Calculated properties

[DFT (r2SCAN)] Zr6CS3 (P2_1/c): electric field gradient V_zz at C = -0.38 ×10²¹ V/m², EFG asymmetry parameter η at the C site = 0.72
[BEEF-vdW] hcp Y: C33 = 80.8 GPa, C44 = 25.6 GPa; vs experiment: C33 = 76.9 GPa (hexagonal, single crystal, 298 K, adiabatic), C44 = 24.7 GPa (α, hcp, single crystal)
[DFT (r2SCAN)] Zn2GaSiAs4 (I-42m) (remark: metallic, and in good metals electrons carry most of the heat): K/μ = 2.59, longitudinal sound velocity = 4.67 km s⁻¹, transverse wave speed c_T = 2.36 km s⁻¹, mean sound velocity v_m = 2.64 km s⁻¹, Debye temp. = 281 K, lower limit of lattice thermal conductivity = 0.67 W/mK
[DFT (r2SCAN)] VWCN (P3m1), +1.6% uniaxial deformation along [11-20]: average transverse strain = -0.325 %
[DFT (r2SCAN)] Mg2PdO4 (Imma): static ε_r = 9.0
[TASK] BaTa2O6 (C2/m) (remark: doubtful): reciprocal of the direction-averaged inverse hole effective mass = 1.314 m₀
[HSE06 with spin–orbit coupling] In0.0625Ga0.9375P/GaP0.5Sb0.5, coherently strained to (001)-oriented GaAs: barrier height for electrons going from In0.0625Ga0.9375P to GaP0.5Sb0.5 = 0.264 eV, barrier height for holes going from In0.0625Ga0.9375P to GaP0.5Sb0.5 = -0.682 eV, calculated E_g(In0.0625Ga0.9375P) = 1.67 eV, calculated E_g(GaP0.5Sb0.5) = 1.25 eV
[DFT (r2SCAN)] Gd2Rh2Cd (Immm): average Bader volume of Gd = 18.3 Å³, average Bader volume of Rh = 24.4 Å³, average Bader volume of Cd = 21.6 Å³
[r2SCAN+rVV10] HgGa2Se3S (P1): second-order elastic constant C45 = -0.4 GPa, second-order elastic constant C46 = 0.1 GPa, second-order elastic constant C56 = 0.6 GPa
[DFT (r2SCAN)] Ti3CrIr2 (Cmmm): resistivity–mean free path product along the worst axis = 33.2 ×10⁻¹⁶ Ω m²
[DFT (r2SCAN)] V2Rh3Pd3 (Pmmm): V 3d partial density of states at the Fermi level per eV per V atom = 1.48, Rh 4d partial density of states at the Fermi level per eV per Rh atom = 0.78, Pd 4d partial density of states at the Fermi level per eV per Pd atom = 0.54
[DFT (r2SCAN)] Sc3CoIn2 (P4/mmm), under 15 GPa: calculated bandgap = 0.00 eV